Calculated properties

Calculations on ZrPO4 [Cm] with r2SCAN yield an elastic modulus c11 of 174 GPa, an elastic modulus c12 of 37.7 GPa, an elastic modulus c13 of 43.5 GPa, an elastic modulus c22 of 278 GPa, an elastic modulus c23 of 53.7 GPa and an elastic modulus c33 of 140 GPa.
With r2SCAN, we obtain for Zn2Ca3As4 [C2/m] an elastic modulus c11 of 110 GPa, an elastic modulus c12 of 26.5 GPa, an elastic modulus c13 of 27.8 GPa, an elastic modulus c22 of 110 GPa, an elastic modulus c23 of 42.5 GPa and an elastic modulus c33 of 102 GPa.
Calculations on C9H3F5O2 [P-1] with r²SCAN+rVV10 yield an elastic modulus c45 of -3.7 GPa, an elastic modulus c46 of 4.7 GPa and an elastic modulus c56 of -0.8 GPa.
With r2SCAN, we obtain for Sn2CuPd5 [Pbam] an elastic modulus c44 of 57.0 GPa, an elastic modulus c55 of 62.0 GPa and an elastic modulus c66 of 33.9 GPa.
Calculations on SmFeB4 [Pbam] with r2SCAN yield an elastic modulus c11 of 484 GPa, an elastic modulus c12 of 60.3 GPa, an elastic modulus c13 of 73.1 GPa, an elastic modulus c22 of 477 GPa, an elastic modulus c23 of 80.1 GPa and an elastic modulus c33 of 335 GPa.
Calculations on IrSb3 [Im-3] with r2SCAN yield an elastic modulus c11 of 220 GPa, an elastic modulus c12 of 52.7 GPa and an elastic modulus c44 of 60.5 GPa.
With r2SCAN, we obtain for SnNiOS [P-1] an elastic modulus c44 of 22.8 GPa, an elastic modulus c55 of 39.5 GPa, an elastic modulus c66 of 34.6 GPa, an elastic modulus c14 of -12.1 GPa, an elastic modulus c15 of -8.1 GPa and an elastic modulus c16 of -1.3 GPa.
With r²SCAN+U, we obtain for iron(III) arsenate [P-1] an elastic modulus c44 of 47.6 GPa, an elastic modulus c55 of 25.2 GPa, an elastic modulus c66 of 21.0 GPa, an elastic modulus c14 of 7.7 GPa, an elastic modulus c15 of 3.2 GPa and an elastic modulus c16 of -13.9 GPa.
With r2SCAN, we obtain for KLaP4O12 [P21] an elastic modulus c44 of 26.1 GPa, an elastic modulus c55 of 46.1 GPa, an elastic modulus c66 of 36.8 GPa, an elastic modulus c15 of -6.1 GPa, an elastic modulus c25 of -9.1 GPa and an elastic modulus c35 of -0.8 GPa.
Calculations on H2BOF3 [P21/c] with r²SCAN+rVV10 yield an elastic modulus c11 of 24.8 GPa, an elastic modulus c12 of 8.5 GPa, an elastic modulus c13 of 18.0 GPa, an elastic modulus c22 of 34.6 GPa, an elastic modulus c23 of 5.8 GPa and an elastic modulus c33 of 29.5 GPa.
Calculations on ZrSc2Se [Cmcm] with r2SCAN yield an elastic modulus c44 of 50.3 GPa, an elastic modulus c55 of 82.3 GPa and an elastic modulus c66 of 58.6 GPa.
With r²SCAN+rVV10, we obtain for Ca5SrP4 [C2/m] an elastic modulus c46 of -2.9 GPa.
With r2SCAN, we obtain for potassium monouranate [I4/mmm] an elastic modulus c11 of 171 GPa, an elastic modulus c12 of 25.9 GPa, an elastic modulus c13 of 33.2 GPa, an elastic modulus c33 of 93.7 GPa, an elastic modulus c44 of 16.0 GPa and an elastic modulus c66 of 32.4 GPa.
Calculations on KFe2(HSeO3)(SeO3)3 [P2] with r²SCAN+U yield an elastic modulus c44 of 31.8 GPa, an elastic modulus c55 of 16.1 GPa, an elastic modulus c66 of 23.6 GPa, an elastic modulus c15 of -3.3 GPa, an elastic modulus c25 of -1.0 GPa and an elastic modulus c35 of -5.4 GPa.
Calculations on IrSrBa3O6 [R-3c] with r2SCAN yield an elastic modulus c11 of 147 GPa, an elastic modulus c12 of 74.3 GPa, an elastic modulus c13 of 62.0 GPa, an elastic modulus c33 of 194 GPa, an elastic modulus c44 of 48.3 GPa and an elastic modulus c14 of 2.2 GPa.
With r2SCAN, we obtain for CuLa4Si3 [Pmm2] an elastic modulus c11 of 110 GPa, an elastic modulus c12 of 38.7 GPa, an elastic modulus c13 of 32.1 GPa, an elastic modulus c22 of 101 GPa, an elastic modulus c23 of 47.6 GPa and an elastic modulus c33 of 89.7 GPa.